According to r2SCAN, Zn3Be2S5 (space group R3m, rhombohedral) (remark: without LO-TO splitting) has a highest-frequency Γ mode without LO–TO splitting of 610 cm⁻¹.